DFT results

With r2SCAN+SOC, we obtain for MgHf2Ir (Fm-3m) a unit cell volume (16 atoms) of 295.7 Å³.

Calculations on GeSe (I4/m) with r2SCAN+rVV10 yield a volume of the conventional unit cell of 405.6 Å³ and a number of formula units Z of 8.

Calculations on Sn5Ge2Si3 (R3m) with DFT-LDA yield a cell volume V (hexagonal axes) of 817.5 Å³ and a number of atoms in the cell of 30.

Calculations on MgMoAu2 (P4/mmm) with TM yield a unit-cell volume of 65.66 Å³ and a number of formula units Z of 1.